Simulation summary

simple cubic Bi was studied in optB88-vdW, where its unit cell volume equals 35.64 Å³, its number of atoms in the cell equals 1 and its volume per atom equals 35.64 Å³. YNi4Cd (F-43m) was studied in BEEF-vdW, where its unit cell volume equals 355.2 Å³ and its number of formula units Z equals 4. Fe2SnGe (iron tin germanide) (P-6m2) was studied in PBEsol, where its unit cell volume equals 186.8 Å³ and its number of formula units Z equals 3. Within r2SCAN+rVV10, CuSCN (P63mc) is found to have a unit cell volume (8 atoms) of 133.1 Å³ and a volume per atom of 16.64 Å³. intermetallic SrAg6Zn6 (Immm) was studied in r²SCAN, where its unit cell volume (Z = 2) equals 447.5 Å³. Sc2Al5Si (scandium aluminum silicide) (P4/mmm) was studied in r2SCAN+rVV10, where its unit cell volume (Z = 1) equals 132.5 Å³. Within r²SCAN, intermetallic Ca2AgAu4Al3 (P-4m2) is found to have a unit cell volume (10 atoms) of 206.4 Å³. Within BLYP, Au5Ge (gold germanide) (C2/m) (remark: doubtful: it relaxed to a cell whose proportions differ from the given one's by over 8%) is found to have a unit cell volume of 231.5 Å³, a number of atoms in the cell of 12 and a volume per atom of 19.29 Å³. Cs4K3RbTe4 (P-43m) was studied in r²SCAN, where its unit cell volume equals 652.0 Å³ and its number of formula units Z equals 1. V5O11 (vanadium oxide) (C2/m) was studied in r²SCAN, where its unit cell volume equals 394.6 Å³ and its number of atoms in the cell equals 32. Within PBE, SiGe (Fmmm) is found to have a unit cell volume of 371.9 Å³ and a number of formula units Z of 8. hcp Au (P63/mmc) was studied in SevenNet-0 (machine-learned potential), where its unit cell volume (2 atoms) equals 36.31 Å³. Within r²SCAN, Rh2PdAuNi4Ge4 (I4mm) is found to have a unit cell volume of 322.4 Å³ and a number of formula units Z of 2. Within r2SCAN+U+rVV10, TlCdCo2Cl8 (thallium cadmium cobalt chloride) (P-1) is found to have a unit cell volume of 298.2 Å³, a number of atoms in the cell of 12 and a volume per atom of 24.85 Å³. Within r²SCAN, TaNb12Sb3 (tantalum niobium antimonide) (Pmmm) is found to have a unit cell volume of 294.7 Å³, a number of formula units Z of 1 and a volume per atom of 18.42 Å³. Within EAM (force field), intermetallic TiWNiAl5 (P2) (remark: doubtful: it relaxed to a cell whose proportions differ from the given one's by over 8%) is found to have a unit cell volume of 128.5 Å³ and a number of atoms in the cell of 8. intermetallic Pd2RhAl (P4/mmm) was studied in r2SCAN-L, where its unit cell volume (4 atoms) equals 57.91 Å³. HfMoO4(TeO3) (P1) was studied in r2SCAN+D4, where its unit cell volume equals 173.6 Å³ and its number of formula units Z equals 1. ZrHf2CuN (zirconium hafnium copper nitride) (P4/mmm) was studied in mBEEF, where its unit cell volume (5 atoms) equals 81.68 Å³ and its volume per atom equals 16.34 Å³. RbTe (rubidium telluride) (Pbam) was studied in HSE06, where its unit cell volume (8 atoms) equals 328.1 Å³. Within PBE, intermetallic Ba3Ca (Pm-3m) is found to have a unit cell volume of 235.1 Å³ and a number of formula units Z of 1. Pd2Ni2GeSi (P4mm) was studied in r²SCAN, where its unit cell volume (6 atoms) equals 78.20 Å³. Within PBEsol, ScTaB2 (scandium tantalum boride) (Pmn21) is found to have a unit cell volume of 94.84 Å³, a number of atoms in the cell of 8 and a volume per atom of 11.85 Å³. Within MACE-MPA-0 (machine-learned potential), D022 VAl3 (I4/mmm) is found to have a unit cell volume of 113.8 Å³ and a number of atoms in the cell of 8. Within MACE-MPA-0 (machine-learned potential), CuAlSnSe4 (copper aluminum tin selenide) (I-4) is found to have a unit cell volume (Z = 2) of 359.2 Å³. Within PBE+U, KBa2Ni3O6 (Fmmm) is found to have a unit cell volume of 1461 Å³ and a number of formula units Z of 8. Ga7AlSe5S3 (P3m1) was studied in MACE-MPA-0+D3(BJ) (machine-learned potential), where its unit cell volume equals 377.4 Å³ and its number of formula units Z equals 1. Within r²SCAN, C1b MgAgAs is found to have a unit cell volume of 248.2 Å³ and a number of atoms in the cell of 12. ordered CuInSe1.75S0.25 (Imm2) was studied in PET-MAD-S 1.6 (machine-learned potential), where its unit cell volume (32 atoms) equals 772.0 Å³. Within r²SCAN, NiPdAs (nickel palladium arsenide) (P-62m) is found to have a unit cell volume of 124.0 Å³ and a number of formula units Z of 3. Within r2SCAN+rVV10, Ba2P7I (P21/m) is found to have a unit cell volume (20 atoms) of 572.0 Å³. LuFe2O4 (Pm) was studied in r2SCAN+U, where its unit cell volume (Z = 2) equals 156.1 Å³ and its volume per atom equals 11.15 Å³.